Calculated properties

USiSe (I4/mmm) by r2SCAN meta-GGA -> ρλ along the worst axis 190 ×10⁻¹⁶ Ω m², spin polarization of the current -82 %
Sr₂Pd₃AgSb₄ (P-4m2) by r2SCAN meta-GGA -> ratio of absorption cross-section to particle volume for a small sphere suspended in water at wavelengths of 400 to 700 nm 27 μm²/μm³, ratio of absorption cross-section to particle volume for a small sphere suspended in water at wavelengths of 700 to 1350 nm 6.5 μm²/μm³
AlₓB₁₋ₓAs (x = 0.969) (F-43m), substitutionally disordered alloy by r2SCAN meta-GGA -> formation energy from the elements -0.59 eV atom⁻¹
GaSb₃O₆ (P2₁) by r2SCAN+rVV10 with the gap of HSE06, with independent particles -> thin-film extinction coefficient (k) at λ = 193 nm 1.10, n (film, λ = 193 nm) 2.22
CsTlSO4 (Cmcm) by r2SCAN meta-GGA -> hole effective mass along the c axis 0.86 m_e, hole effective mass along b 1.2 m_e, hole effective mass along a 6.8 m_e
Fe₂CoAl(112) (Immm) by r2SCAN meta-GGA (remark: on (112), next to Co and Fe) -> E_ads(dissociated H₂O, adjacent fragments, r2SCAN) -1.32 eV
amorphous In₂O₃-doped SnO₂ (17 mol% In₂O₃) by r2SCAN+rVV10 (remark: a learned potential made the glass) -> specific heat capacity in the harmonic approximation at 100 K 0.156 kJ/(kg K), specific heat capacity in the harmonic approximation at 150 K 0.232 kJ/(kg K), specific heat capacity in the harmonic approximation at 200 K 0.292 kJ/(kg K), specific heat capacity in the harmonic approximation at 250 K 0.336 kJ/(kg K), specific heat capacity in the harmonic approximation at 300 K 0.369 kJ/(kg K), specific heat capacity in the harmonic approximation at 400 K 0.410 kJ/(kg K)
Mg₅S₄Te (I-4m2) by r2SCAN meta-GGA -> softest optical mode frequency at q = 0 (negative if unstable) 54.13 cm⁻¹
P2/c ScNbO4(110) on P2/c ZnWO4(110), fit 4 by r2SCAN+rVV10 with HSE06 band edges -> VBM of ScNbO₄ relative to ZnWO₄ 0.0798 eV, CBM of ScNbO₄ relative to ZnWO₄ 0.868 eV
CsKNaCl₃ (P2₁/m) by r2SCAN+rVV10 -> effective mass of electrons 0.45 m_e
MgMoN2 (P63/mmc), +1% uniaxial strain along [11-20], other dimensions held by r2SCAN meta-GGA -> effective mass of electrons 0.60 m_e
Ti₂PdIn (P4/mmm) by GGA-PBEsol -> N(E) within ~0.4 eV of E_F 1.153 states/eV per atom
Ti5SnN (Immm) by r2SCAN meta-GGA (remark: metallic, and in good metals electrons carry most of the heat) -> Pugh's ratio B/G 1.64, v_l 6.58 km s⁻¹, v_t 3.82 km s⁻¹, mean sound velocity v_m 4.24 km s⁻¹, Debye temperature 507 K, theoretical minimum κ_L 1.3 W/(m·K)
Ba₃Pd₂P₃ (Cmcm) by r2SCAN+rVV10 -> Ba 5d partial density of states at the Fermi level per eV per Ba atom 0.13, Pd 4d partial density of states at the Fermi level per eV per Pd atom 0.26, P 3p partial density of states at the Fermi level per eV per P atom 0.37
InₓGa₁₋ₓP (x = 0.5)/In₀.₃₁₂₅Al₀.₅Ga₀.₁₈₇₅P heterojunction, pseudomorphic on GaAs(001) by HSE06 with spin–orbit coupling -> CBM of In₀.₃₁₂₅Al₀.₅Ga₀.₁₈₇₅P relative to In₀.₅Ga₀.₅P -0.0973 eV, VBM of In₀.₅Ga₀.₅P relative to In₀.₃₁₂₅Al₀.₅Ga₀.₁₈₇₅P 0.226 eV, calculated band gap of In₀.₅Ga₀.₅P 1.94 eV, calculated band gap of In₀.₃₁₂₅Al₀.₅Ga₀.₁₈₇₅P 2.07 eV
Na₃Sc₂AlSe₆ (C2/m) by r2SCAN shifted to the HSE06 gap -> calculated offset of the absorption onset above the band gap 0.53 eV, photon energy at which the direct absorption coefficient reaches 10 μm⁻¹ 3.04 eV, α_direct at λ = 589 nm 0.00 per μm, ideal solar cell efficiency for a 0.5 μm thick absorber with direct absorption only 6.9 %